DFT results

compound, space group, case, theory, remark, result
Sr2MnWO6, P2_1/c, T = 600 K, r²SCAN+U, -, cubic anharmonic force as a percentage of the harmonic force at classical thermal displacements 23; percent of heat-carrying phonon scattering due to four-phonon processes 17; percent of lattice heat conduction due to interband phonon tunneling 36
SbAsO4, P2_1/c, -, r²SCAN, -, hole effective mass at 3° from the c axis 1.3 m₀; hole effective mass at 3° from the normal to the bc plane 2.5 m₀; hole eff. mass (b direction) 2.8 m₀
BeCdSn2P4, I-4, conduction electrons, HSE06 with spin–orbit coupling, -, Seebeck coefficient S at room temperature and doping concentration 1e+18 cm⁻³ -407 μV K⁻¹; Seebeck coefficient S at room temperature and doping concentration 1e+19 cm⁻³ -218 μV K⁻¹; Seebeck coefficient S at room temperature and doping concentration 1e+20 cm⁻³ -77 μV K⁻¹; Seebeck coefficient S at room temperature and doping concentration 1e+21 cm⁻³ -52 μV K⁻¹
amorphous Pr2Zr2O7 on GaN, -, -, r²SCAN, a learned potential made the glass, mass density of the insulator 5.967 g/cc; relative permittivity of the insulating film at optical frequencies 4.306
ScHf3Ti2, P-62m, -, r²SCAN, -, atomic volume 21 Å3/atom
CsPrMo2O8, Pccm, -, r²SCAN, -, ion-clamped dielectric constant 3.37; ionic contribution to the dielectric constant 6.17; n 1.84; optical anisotropy Δn 0.065; sub-bandgap reflectance 0.087; electronic polarizability 21.8 Å³ per formula unit
CaCuP4O12, C2/c, -, r²SCAN+U, -, distance between the nearest phosphorus and oxygen atoms 1.47 Å; distance between the nearest copper and oxygen atoms 1.97 Å; distance between the nearest calcium and oxygen atoms 2.24 Å
InMoF6, R-3, -, the RPA on formation and cohesion (on r²SCAN's orbitals), from fcc In, compound formation energy from RPA total energies -2.51 eV per atom
Ba2NiRuTe6, P2_1/c, -, r²SCAN, -, enthalpy of formation -1.0 eV per atom
Ca6PtBi2, P-62m, -, r²SCAN+rVV10, -, volume magnetization μ_0M 0.033 T; degree of spin polarisation at the Fermi energy -70 %
YVGe3, P6_3/mmc, -, r²SCAN, -, total magnetic moment per atom 0.0 μB per atom
BaP10, Cmc21, at 300 K, r²SCAN, -, median v_g of heat-carrying phonons along the direction of lowest κ 1.5 km/s; median relaxation time of heat-carrying phonons along the lowest-κ direction 15 ps
Sn6Te4S5, P1, -, r²SCAN+rVV10, -, atomic volume 27 Å3/atom
Ca2Al2O5, Ima2, "Zr substituting for Al (4-fold site), 1 in 8", PBEsol, -, total spin magnetic moment of the cell 1 μ_B; maximum site-projected spin moment 0.177 μ_B
C4H5LiO2, C2/c, -, r²SCAN+rVV10 and r²SCAN, -, hole–LO-phonon Fröhlich coupling α_h 3.07; polaron binding energy for holes 181 meV; m* (hole polaron) 4.8 m₀; effective longitudinal optical phonon frequency 57 meV
Fe5Cd, Cmmm, -, r²SCAN, -, electronic density of states near the Fermi level (within about 0.2 eV) 0.564 states/eV per atom; spin polarization around the Fermi energy -48.12 %; maximum site-projected spin moment 2.844 μ_B
AcCu2Al5, Immm, -, r²SCAN, -, ρ 5.58 g/cc; decomposition energy ΔE_d (compound minus competing phases) -27 meV per atom; cohesive energy per atom 4.04 eV per atom; total density of states (TDOS) at E_F 0.30 per eV per atom
CsAlBr4, Pnma, -, r²SCAN+rVV10, -, linear pressure coefficient of E_g 94.9 meV/GPa; calculated band gap volume deformation potential -1.17 eV; calculated dE_g^dir/d ln V -1.17 eV; bulk modulus under hydrostatic loading 12.3 GPa
LaNi4Cu, P-6m2, -, r²SCAN with spin–orbit coupling, -, La orbital magnetic moment (spin quantization axis along c) -0.003 μ_B
cassiterite (SnO2), -, (N_O–Ga_Sn) defect complex, r²SCAN, Ga_Sn–N_O(+4) may not be converged; N_O(+4) may not be converged; the host may rearrange around N_O(+4), binding energy (positive means attraction) for Ga_Sn⁰ + N_O⁴⁺ -> (Ga_Sn-N_O)⁴⁺ 4.02 eV
LaTiTe3, C2/m, -, r²SCAN+rVV10, -, calculated E_g (with SOC) 0.00 eV
Cu3AgIn, C2/m, -, r²SCAN, -, V_zz at the Ag nucleus 2.32 ×10²¹ V/m²; EFG asymmetry parameter η at the Ag site 0.24; V_zz at the In nucleus -10.1 ×10²¹ V/m²; EFG asymmetry parameter η at the In site 0.31; In quadrupolar coupling constant C_Q (absolute value) 188 MHz; highest NQR transition frequency for In 31.1 MHz
Y2ZnGa3, Pmm2, -, r²SCAN, -, interband ε_2 at 3 eV 13; interband ε_2 at 5 eV 9.4
Y4Ni3Pt, Pm, -, r²SCAN, -, "lightness (L*) 80; redness (a*) 0.00; b* 1; CIE 1976 a,b chroma 1"
Fm-3m TiC(100) on P-6m2 NbN(10-10), -, -, r²SCAN+rVV10, -, work of separation W_sep 1.25 J m⁻²; shortest interfacial contact distance 1.42 Å; Φ(TiC) − Φ(NbN) -0.98 eV
PbP2Te4, R-3m, -, sX-LDA, -, calculated minimum direct energy gap 0.700 eV
SrAg2Ga, R-3m, +0.8% axial strain in the [1-100] direction, r²SCAN, -, frequency of the lowest Γ-point optical mode (negative values denote imaginary frequencies) 42.45 cm-1
Y2IrNi, Fm-3m, "(110) surface, 4.8 Å film", r²SCAN, -, surface energy 1.2 J m⁻²
Co2PdPtGe2, P4mm, -, r²SCAN, -, Pd quadrupolar coupling constant C_Q (absolute value) 73.9 MHz; highest NQR transition frequency for Pd 22.2 MHz
CaCuSb, P6_3/mmc, "point defect V_Ca, under the most favorable growth conditions for the defect", r²SCAN with HSE06 band edges, -, formation energy in the 0 charge state with the Fermi level at the valence band maximum 0.28 eV; formation energy in the -1 charge state with the Fermi level at the valence band maximum 0.29 eV; formation energy in the -2 charge state with the Fermi level at the valence band maximum 0.32 eV
Y2Pt3CuAl2, P3m1, -, PBEsol, -, electronic density of states near the Fermi level (within about 0.2 eV) 0.524 states/eV per atom; Hill shear modulus 49.54 GPa; Young's modulus E in the Hill approximation 131.5 GPa; elastic stiffness constant C11 208.1 GPa; elastic stiffness constant C12 116.2 GPa; elastic stiffness constant C13 83.49 GPa
molybdenum disilicide-structured tungsten disilicide (001)–niobium(110) interface, -, -, r²SCAN+rVV10, this method failed its lab check, "work of separation W_sep 4.48 J m⁻²; effective work of adhesion min(W_sep, 2γ_metal) 4.48 J m⁻²; contact angle 36 deg"